| Compound | Space group | Functional | Bulk modulus [GPa] |
|---|---|---|---|
| GdPdBi | F-43m, #216 | BLYP | 64 |
| ZnGa2Al4 | R-3m, #166 | r²SCAN | 81 |